1. Ag$_{2}$Nb$_{3}$AsS$_{6}$ (Amm2, orthorhombic): r²SCAN hull distance 62 meV per atom, cohesive energy per atom 4.68 eV/atom, electronic density of states at the Fermi level N(E$_{F}$) 0.58 per eV per atom, unrenormalised electronic heat capacity coefficient 16.4 mJ/(mol K²), density ρ 5.47 g cm⁻³
2. BC$_{2}$V$_{6}$ (R-3, rhombohedral), -1% biaxial strain parallel to (0001): PBEsol+DMFT linear specific heat coefficient γ 22.608 mJ/(mol K²)